Simulation summary

Ni4Co (space group I4/mmm); SevenNet-l3i5 (machine-learned potential); formation enthalpy: 0.0 eV per atom
NiCo3As12 (space group R-3); DFT-r2SCAN; formation enthalpy: -0.3 eV per atom